Simulation summary

## HgHf2Ti (P4/mmm, #123)
DFT-PBEsol results
volume of the conventional unit cell (Z = 1): 78.74 Å³

## PdZn (P2_13, #198)
DFT (r2SCAN) results
volume of the conventional unit cell: 114.8 Å³
number of atoms in the cell: 8

## bcc In
MACE-MPA-0 (machine-learned potential) results
volume of the conventional unit cell: 55.00 Å³
number of atoms in the cell: 2

## ZrHfC (R3m, #160)
DFT-PBEsol results
volume of the conventional unit cell (hexagonal axes, 9 atoms): 147.1 Å³

## ZrSiCSn (P3m1, #156)
DFT-PBE results
volume of the conventional unit cell: 77.03 Å³
number of formula units Z: 1

## CaInSI (R3m, #160)
r²SCAN+rVV10 results
volume of the conventional unit cell (hexagonal axes): 376.4 Å³
number of atoms in the cell: 12

## Pt2GeSi (Pmn2_1, #31)
DFT-PBE results
volume of the conventional unit cell: 128.9 Å³
number of formula units Z: 2

## K2SrCd2S4 (C2/m, #12)
DFT-PBEsol results
volume of the conventional unit cell: 480.7 Å³
number of formula units Z: 2

## Ba3Ru2As2F4 (I4/mmm, #139)
DFT (r2SCAN) results
volume of the conventional unit cell: 445.9 Å³
number of atoms in the cell: 22

## YAuAgIn (F-43m, #216)
DFT (r2SCAN) results
volume of the conventional unit cell (Z = 4): 334.7 Å³

## YIn30MoSe40S8 (P1, #1)
r²SCAN+rVV10 results
volume of the conventional unit cell (Z = 1): 2006 Å³

## Ba2Y2AgAuTe6 (Amm2, #38)
DFT (r2SCAN) results
volume of the conventional unit cell (24 atoms): 781.4 Å³

## InAl3PAs3 (Pmm2, #25)
MACE-MPA-0 (machine-learned potential) results
volume of the conventional unit cell: 192.1 Å³
number of formula units Z: 1

## SrYAgTeSe2 (Cmcm, #63)
r²SCAN+rVV10 results
volume of the conventional unit cell (Z = 4): 665.5 Å³
volume per atom: 27.73 Å³

## Ti3O5(OH)2 (C2/m)
r²SCAN+D3 results
volume of the conventional unit cell (48 atoms): 547.2 Å³

## Ti4Fe7Si (P-3m1)
DFT (r2SCAN) results
volume of the conventional unit cell (12 atoms): 157.9 Å³
volume per atom: 13.16 Å³

## Ni3In2Sn (P6/mmm, #191)
r²SCAN+rVV10 results
volume of the conventional unit cell (Z = 1): 100.6 Å³
volume per atom: 16.76 Å³

## Hf3Ti2Ge3 (P6_3/mcm, #193)
PET-OMat-S (machine-learned potential) results
volume of the conventional unit cell: 284.2 Å³
number of atoms in the cell: 16

## pyrochlore Bi2Sn2O7
optB88-vdW results
volume of the conventional unit cell (88 atoms): 1229 Å³
volume per atom: 13.97 Å³

## MgHg3Te4 (P-43m)
PET-MAD-S 1.6 (machine-learned potential) results
volume of the conventional unit cell: 280.8 Å³
number of formula units Z: 1

## ThSnBr6 (R-3, #148)
r²SCAN+rVV10 results
volume of the conventional unit cell (hexagonal axes): 838.6 Å³
number of formula units Z: 3

## Na7Co2O6 (C2/c, #15)
DFT-PBE results
volume of the conventional unit cell (Z = 4): 882.6 Å³
volume per atom: 14.71 Å³

## Fr3CuAg2Sb2 (C2/m, #12)
PET-MAD-S 1.6 (machine-learned potential) results
volume of the conventional unit cell: 607.4 Å³
number of formula units Z: 2
volume per atom: 37.96 Å³

## MgCuAs (P6_3mc, #186)
PET-OMAD-S (machine-learned potential) results
volume of the conventional unit cell (Z = 2): 97.24 Å³